Calculated properties

With DFT-r2SCAN, we obtain for CaB2SiS6 in P1 a unit cell volume of 183.4 Å³ and a number of atoms in the cell of 10. Calculations on Ga2AuTe4 in P-42m with r2SCAN+rVV10 yield a unit cell volume (7 atoms) of 212.5 Å³ and a volume per atom of 30.35 Å³. Calculations on Sn2Si3 in R3m with PET-OMat-S (machine-learned potential) yield a unit cell volume (hexagonal axes) of 789.6 Å³ and a number of atoms in the cell of 30. With DFT-r2SCAN, we obtain for AlMn2 in I4/mmm a volume of the unit cell of 81.06 Å³ and a number of atoms in the cell of 6. Calculations on InS in R-3m with DFT (LDA) yield a unit cell volume (hexagonal axes, 12 atoms) of 302.9 Å³ and a volume per atom of 25.24 Å³. With DFT-r2SCAN, we obtain for ZnCdAs2P2 in C2221 a cell volume (24 atoms) of 524.6 Å³. With MACE-MPA-0 (machine-learned potential), we obtain for Ga2NP in Pmn21 a volume of the unit cell of 128.3 Å³ and a number of formula units Z of 2. With DFT-HSE06, we obtain for TaRu3Zn2 in P4/mmm a unit cell volume (Z = 1) of 85.02 Å³. With r2SCAN+D3(BJ), we obtain for AuCsO in Cmcm a unit cell volume (12 atoms) of 357.8 Å³. Calculations on In2CuAsS2 in I-4m2 with PET-OMAD-S (machine-learned potential) yield a conventional cell volume (Z = 2) of 277.3 Å³. Calculations on Mg3ZnS3Te in Pmm2 with DFT-HSE06 yield a cell volume (8 atoms) of 193.8 Å³. Calculations on ZrNi2 in Fd-3m with DFT-PBEsol yield a unit cell volume of 324.6 Å³ and a number of formula units Z of 8.